Simulation summary

| Compound | Space group | System | Theory | Result |
|---|---|---|---|---|
| TiGeSi | Fdd2 | spin-orbit: if heavy | DFT-r2SCAN | lowest principal value of ρ$_e$-ph at room temperature from r2SCAN with any correction for spin-orbit interaction 12.30 uOhm cm; r2SCAN electrical resistivity anisotropy ratio (max/min, including any SOC correction) 1.14; phonon-limited resistivity at 77 K from the Ziman formula (r2SCAN, including any spin-orbit correction) 1.25 uOhm cm; r2SCAN phonon-limited temperature coefficient of resistivity α at room temperature with any correction for spin-orbit coupling 0.398 % per K; electron transport relaxation time τ$_{tr}$ at room temperature (Drude model, r2SCAN, incl. any SOC correction) 13.9 fs; Drude plasma energy at the r2SCAN level, with any correction for the spin-orbit interaction 5.16 eV |
| Ni$_3$Mg$_2$P | R$\bar{3}$m | - | DFT-r2SCAN | lowest principal value of ρ$_e$-ph at room temperature from r2SCAN with any correction for spin-orbit interaction 9.18 uOhm cm |